First-principles data

| Compound | Space group | Functional | Remark | Result |
|---|---|---|---|---|
| AsSiTe3 | R-3 | r2SCAN with spin–orbit coupling | The undoped crystal's own electrons and holes change the coefficient by 10 μV/K or more up to 10¹⁸ per cm³ at 600 K and up to 10¹⁹ at 900 K, and the second set's often at heavier doping and lower temperature too. Those values hang on the gap, and on giving electrons and holes the same relaxation time. r2SCAN usually makes a gap too narrow. HSE06 gives these bands a gap of 0.89 eV | thermoelectric power of the undoped crystal parallel to the a axis at 600 K -312 uV/K; thermoelectric power of the undoped crystal parallel to the a axis at 900 K -115 uV/K; intrinsic Seebeck coefficient along the c axis at 600 K -3 uV/K; intrinsic Seebeck coefficient along the c axis at 900 K 31 uV/K |
| Hf2Pt2GaSb | I-42d | HSE06 with spin–orbit coupling | - | thermoelectric power of the undoped crystal parallel to the a axis at 900 K -53 uV/K; intrinsic Seebeck coefficient along the c axis at 600 K 59 uV/K |